Simulation summary

At the r²SCAN level, La2SiO4(CO3) (P-1, #2) shows a 1D u_rms(La) at 0 K of 0.034 Å, a 1D u_rms(Si) at 0 K of 0.041 Å, a 1D u_rms(C) at 0 K of 0.051 Å and a 1D u_rms(O) at 0 K of 0.060 Å. According to r2SCAN+rVV10, scandium oxybromide (ScOBr) (Pmmn, #59) has a 1D u_rms(Sc) at 0 K of 0.042 Å, a 1D u_rms(O) at 0 K of 0.054 Å and a 1D u_rms(Br) at 0 K of 0.052 Å. At the r²SCAN level, La2SeSF2 (P4mm, #99) shows a 1D u_rms(La) at 0 K of 0.035 Å, a 1D u_rms(Se) at 0 K of 0.040 Å, a 1D u_rms(S) at 0 K of 0.053 Å and a 1D u_rms(F) at 0 K of 0.063 Å. At the r²SCAN level, Sc3MgRu2 intermetallic (P4/mmm, #123) shows a 1D u_rms(Sc) at 0 K of 0.046 Å, a 1D u_rms(Mg) at 0 K of 0.062 Å and a 1D u_rms(Ru) at 0 K of 0.036 Å. At the r²SCAN level, spinel MnSc2Se4 shows a 1D u_rms(Mn) at 0 K of 0.049 Å, a 1D u_rms(Sc) at 0 K of 0.049 Å and a 1D u_rms(Se) at 0 K of 0.043 Å. According to r²SCAN, Sc2CuAl3 (R-3m) has a 1D u_rms(Sc) at 0 K of 0.046 Å, a 1D u_rms(Cu) at 0 K of 0.046 Å and a 1D u_rms(Al) at 0 K of 0.051 Å. At the r²SCAN level, erbium oxyselenide (Er2O2Se) (P-3m1, #164) shows a 1D u_rms(Er) at 0 K of 0.029 Å, a 1D u_rms(O) at 0 K of 0.053 Å and a 1D u_rms(Se) at 0 K of 0.038 Å. At the r2SCAN+U level, Ni2FeAsO6 (R3) shows a 1D u_rms(Ni) at 0 K of 0.037 Å, a 1D u_rms(Fe) at 0 K of 0.038 Å, a 1D u_rms(As) at 0 K of 0.031 Å and a 1D u_rms(O) at 0 K of 0.051 Å. According to r2SCAN+U, Rb2Ni2TeO6 (C2/m, #12) has a 1D u_rms(Rb) at 0 K of 0.049 Å, a 1D u_rms(Ni) at 0 K of 0.040 Å, a 1D u_rms(Te) at 0 K of 0.029 Å and a 1D u_rms(O) at 0 K of 0.054 Å. At the r²SCAN level, the lanthanum iron nitride LaFeN2 (P3_121, #152) shows a 1D u_rms(La) at 0 K of 0.034 Å, a 1D u_rms(Fe) at 0 K of 0.037 Å and a 1D u_rms(N) at 0 K of 0.059 Å. At the r²SCAN level, AgSiP (R3m) shows a 1D u_rms(Ag) at 0 K of 0.057 Å, a 1D u_rms(Si) at 0 K of 0.049 Å and a 1D u_rms(P) at 0 K of 0.047 Å. At the r²SCAN level, the hafnium titanium nitride HfTi2N (Cmmm, #65) shows a 1D u_rms(Hf) at 0 K of 0.029 Å, a 1D u_rms(Ti) at 0 K of 0.038 Å and a 1D u_rms(N) at 0 K of 0.051 Å. At the r²SCAN level, calcium orthoplumbate (Ca2PbO4) (Pbam, #55) shows a 1D u_rms(Ca) at 0 K of 0.046 Å, a 1D u_rms(Pb) at 0 K of 0.028 Å and a 1D u_rms(O) at 0 K of 0.057 Å. At the r²SCAN level, BiAlRuO6 (P42nm) shows a 1D u_rms(Bi) at 0 K of 0.026 Å, a 1D u_rms(Al) at 0 K of 0.044 Å, a 1D u_rms(Ru) at 0 K of 0.028 Å and a 1D u_rms(O) at 0 K of 0.053 Å. At the r²SCAN level, the rubidium lead oxide Rb4PbO4 (P-1, #2) shows a 1D u_rms(Rb) at 0 K of 0.053 Å, a 1D u_rms(Pb) at 0 K of 0.035 Å and a 1D u_rms(O) at 0 K of 0.073 Å. According to r2SCAN+U, the strontium chromium titanium oxide Sr3Cr2TiO9 (C2, #5) has a 1D u_rms(Sr) at 0 K of 0.039 Å, a 1D u_rms(Cr) at 0 K of 0.035 Å, a 1D u_rms(Ti) at 0 K of 0.038 Å and a 1D u_rms(O) at 0 K of 0.057 Å. According to r2SCAN+U, alpha-VO(TeO3) has a 1D u_rms(V) at 0 K of 0.039 Å, a 1D u_rms(Te) at 0 K of 0.033 Å and a 1D u_rms(O) at 0 K of 0.058 Å. At the r2SCAN+rVV10 level, MoTeS (R3m, #160) shows a 1D u_rms(Mo) at 0 K of 0.033 Å, a 1D u_rms(Te) at 0 K of 0.034 Å and a 1D u_rms(S) at 0 K of 0.046 Å. According to r2SCAN+rVV10, rock-salt barium sulphide (Fm-3m, #225) has a 1D u_rms(Ba) at 0 K of 0.039 Å and a 1D u_rms(S) at 0 K of 0.057 Å. At the r²SCAN level, the magnesium tantalum nitride Mg2TaN3 (C2/c, #15) shows a 1D u_rms(Mg) at 0 K of 0.049 Å, a 1D u_rms(Ta) at 0 K of 0.026 Å and a 1D u_rms(N) at 0 K of 0.051 Å.